Simulation summary

crystal, symmetry, system, method, remark, result, observed
Au6Cu5Ge, "Cmmm, no. 65", -, r2SCAN, -, reflectivity at 450 nm 55 %; reflectivity at 550 nm 63 %; reflectivity at 633 nm 73 %; reflectivity at 650 nm 76 %, -
Ag2K2GeSe4(001), "Fddd, no. 70", 10.7 Å film, PBEsol, -, surface ionization potential 4.7 eV, -
V2SiO4, "Imma, no. 74", -, r2SCAN, -, G 88 GPa; Young's modulus E 229 GPa, -
β-(AlxGa1−x)2O3 (x = 0.375)/β-Al0.25In0.25Ga1.5O3 heterojunction (substrate: β-Al0.25In0.25Ga1.5O3(010)), -, -, a dielectric-dependent hybrid+SOC, this method failed a lab check: barrier for holes, barrier height for holes going from β-Al0.75Ga1.25O3 to β-Al0.25In0.25Ga1.5O3 0.009 eV, -
Na3Cr2TiTe6, C2/m, -, HSE06, -, theoretical Eg^dir 0.80 eV, -
PtFeTi2, "P4/mmm, no. 123", -, r2SCAN+SOC, -, density of states within about 0.2 eV of the Fermi energy 0.811 states/eV per atom, -
Pd9FeMn2, "P-3m1, no. 164", -, HSE06, -, formation energy per atom -0.5 eV/atom, -
CuSrSbOSe2, "P2_1/m, no. 11", at 300 K, r2SCAN, -, median MFP of heat-carrying phonons 12 nm; median group velocity of heat-carrying phonons 2.0 km s⁻¹; median heat-carrier lifetime 5.7 ps, -
wolframite-type WFeO4, -, -, vdW-DF3-opt2, -, formation energy per atom -2.0 eV/atom, formation enthalpy = -1155 kJ/mol (298 K)
Ga2Hf, "I4_1/amd, no. 141", p-type conduction, r2SCAN+SOC, "The undoped crystal's own electrons and holes change the coefficient by 10 μV/K or more up to 10²¹ per cm³ at 300 K, up to 10²¹ at 600 K and up to 10²¹ at 900 K, and the second set's often at heavier doping and lower temperature too. Those values hang on the overlap, and on giving electrons and holes the same relaxation time. HSE06 gives these bands no gap", thermopower at 600 K for a doping level of 1e+21 cm⁻³ 7 uV/K, -
AcCe2Cs3S6, "C2/m, no. 12", -, r2SCAN+rVV10, -, total magnetic moment per atom 0.0 μ_B/atom, -
MgCdS2, Cm, -, r2SCAN, -, ratio of bulk to shear moduli (K/G) 3.16; longitudinal elastic wave velocity (vl) 4.95 km s⁻¹; shear-wave speed cs 2.34 km s⁻¹; average elastic wave velocity vm 2.63 km s⁻¹; θD 271 K; minimal lattice thermal conductivity (k_min) 0.64 W/mK, -
C4H5ON2I, P-1, -, r2SCAN+rVV10, -, magnitude of the I quadrupole coupling constant 1927 MHz; highest NQR transition frequency for I 578 MHz, -
PaK2Te3O12, "R-3m, no. 166", -, r2SCAN, -, DOS(EF) 0.082 per eV per atom, -
Xe(100)/Lu2Ti2O7(100) heterojunction, -, -, r2SCAN+rVV10 with HSE06 band edges, -, barrier height for holes going from Xe to Lu2Ti2O7 -1.30 eV; barrier height for electrons going from Lu2Ti2O7 to Xe 1.40 eV, -
zircon-type YAsO4, I41/amd, -, G₀W₀@r2SCAN, -, theoretical Eg^G₀W₀ 7.19 eV, -
rhombohedral MoS2(0001) on top of Cu3NbS4(110), -, -, r2SCAN+rVV10, -, shortest film–substrate distance 2.20 angstrom, -
BiY2Sb, "I4_1/amd, no. 141", -, r2SCAN+rVV10, -, ρλ product along the least favorable axis 82.0 ×10⁻¹⁶ Ω m², -
Tm3Rh3Ga8, Immm, -, r2SCAN, -, reflectivity at 450 nm 50 %; reflectivity at 550 nm 52 %; reflectivity at 633 nm 53 %; reflectivity at 650 nm 52 %, -
SrB2H6, "R3m, no. 160", -, r2SCAN, -, r2SCAN band gap without spin-orbit coupling 4.87 eV, -
BaCaMgAs2, Cmc21, -, r2SCAN+rVV10, -, incompressibility 45 GPa, -
InCu2RhSc4, "R-3m, no. 166", -, r2SCAN, -, reflectivity at 450 nm 39 %; reflectivity at 550 nm 43 %; reflectivity at 633 nm 45 %; reflectivity at 650 nm 45 %, -
InBi(001) on top of Nb3Au(100), -, -, r2SCAN+rVV10, -, work of separation W_sep 2.31 J m⁻²; shortest film–substrate distance 2.77 angstrom; contact potential difference 0.35 eV, -
CeRbSe2, "P6_3/mmc, no. 194", -, HSE06, -, theoretical bandgap 3.1 eV, -